Calculated properties

Ru2RhTa (No. 119)
functional: GGA-PBEsol
DOS near E_F (about ±0.2 eV): 0.885 states/eV per atom
average electron speed at the Fermi level: 4.187 10⁵ m/s
polycrystalline shear modulus in the Voigt-Reuss-Hill approximation: 148.1 GPa
Young's modulus (Voigt–Reuss–Hill average): 381.2 GPa
elastic stiffness constant C11: 412.6 GPa
elastic stiffness constant C12: 248.3 GPa

Hf2S3Se (Fmm2), at 12 GPa
functional: rVV10
DOS near E_F (about ±0.2 eV): 0.474 states/eV per atom

CuAl (No. 8)
functional: r²SCAN
DOS near E_F (about ±0.2 eV): 0.196 states/eV per atom
intraband plasma frequency ω_p (isotropic average): 5.250 eV
direction-averaged resistivity scaling figure of merit (ρ_0λ): 17.12 10⁻¹⁶ Ω m²

Al2Ir2La (No. 139)
functional: optB86b-vdW
DOS near E_F (about ±0.2 eV): 0.522 states/eV per atom